{"compound": "ScNbGe", "space_group": "P4/nmm, No. 129", "method": "r²SCAN", "volume of the unit cell (6 atoms) [Å³]": 114.2}
{"compound": "InGa3N2As2", "space_group": "Pm", "method": "GGA-PBEsol", "volume of the unit cell [Å³]": 139.2, "number of formula units Z": 1}
{"compound": "CaPr2S3", "space_group": "P-3m1, No. 164", "method": "PBEsol+U+D3(BJ)-ATM", "volume of the unit cell [Å³]": 141.6, "number of atoms in the cell": 6}
{"compound": "Ni4ZnGaN2", "space_group": "P-6m2, No. 187", "method": "GGA-PBEsol", "volume of the unit cell [Å³]": 83.05, "number of atoms in the cell": 8}
{"compound": "Ni2AuAl", "space_group": "P4/mmm, No. 123", "method": "r²SCAN", "volume of the unit cell [Å³]": 51.16, "number of formula units Z": 1, "volume per atom [Å³]": 12.79}
{"compound": "CsCl-type TmIn", "method": "r²SCAN", "volume of the unit cell (2 atoms) [Å³]": 50.38}
{"compound": "ZnIn2SnO6", "space_group": "R3", "method": "HSE", "volume of the unit cell (hexagonal axes) [Å³]": 360.9, "number of formula units Z": 3}
{"compound": "Pb2ZrSnO6", "space_group": "Pmm2", "method": "GGA-PBE", "volume of the unit cell [Å³]": 146.0, "number of atoms in the cell": 10}
{"compound": "Pb2Sc6N3S2", "space_group": "R-3m, No. 166", "method": "r²SCAN", "volume of the unit cell (hexagonal axes, Z = 3) [Å³]": 648.6}
{"compound": "K4Na2PBi", "space_group": "P-6m2, No. 187", "method": "sX-LDA", "volume of the unit cell (8 atoms) [Å³]": 265.6, "volume per atom [Å³]": 33.21}
{"compound": "B4 MgO", "method": "r2SCAN+D4", "volume of the unit cell [Å³]": 46.79, "number of formula units Z": 2, "volume per atom [Å³]": 11.70}
{"compound": "Zn4SSe2Te", "space_group": "I-42m, No. 121", "method": "AM05+U", "volume of the unit cell [Å³]": 355.7, "number of formula units Z": 2}
{"compound": "In3Al2P3Sb2", "space_group": "Imm2, No. 44", "method": "GGA-PBEsol", "volume of the unit cell [Å³]": 532.6, "number of formula units Z": 2}
{"compound": "ordered Ga1.5Al0.5O3", "space_group": "Cm, No. 8", "method": "PET-MAD-S 1.6 (machine-learned potential)", "volume of the unit cell (20 atoms) [Å³]": 205.3}
{"compound": "Cu2HgSiSe3S", "space_group": "Cm, No. 8", "method": "r2SCAN+rVV10", "volume of the unit cell [Å³]": 341.3, "number of atoms in the cell": 16}
{"compound": "zinc-blende BeSe", "space_group": "F-43m, No. 216", "method": "r2SCAN-L", "volume of the unit cell (Z = 4) [Å³]": 137.8}
{"compound": "VW", "space_group": "Fd-3m, No. 227", "method": "r2SCAN+SOC", "volume of the unit cell (16 atoms) [Å³]": 233.1, "volume per atom [Å³]": 14.57}
{"compound": "Pt5Al", "space_group": "C2/m", "method": "r²SCAN", "volume of the unit cell [Å³]": 179.9, "number of formula units Z": 2}
{"compound": "Ba2CaZn11", "space_group": "Immm, No. 71", "method": "r²SCAN", "volume of the unit cell [Å³]": 611.8, "number of atoms in the cell": 28}
{"compound": "MgHg2ZnS4", "space_group": "I-42m, No. 121", "method": "r²SCAN", "volume of the unit cell [Å³]": 374.5, "number of formula units Z": 2, "volume per atom [Å³]": 23.41}
{"compound": "rock-salt SnAs", "method": "GGA-PBEsol", "volume of the unit cell [Å³]": 191.7, "number of atoms in the cell": 8}
{"compound": "TiCoSi", "space_group": "Pnma, No. 62", "method": "rVV10", "volume of the unit cell (12 atoms) [Å³]": 157.7}
{"compound": "HgInO2", "space_group": "R-3m, No. 166", "method": "r²SCAN", "volume of the unit cell (hexagonal axes) [Å³]": 190.8, "number of atoms in the cell": 12}
{"compound": "YUS2", "space_group": "R-3m, No. 166", "method": "r²SCAN", "volume of the unit cell (hexagonal axes, 12 atoms) [Å³]": 258.4, "volume per atom [Å³]": 21.53}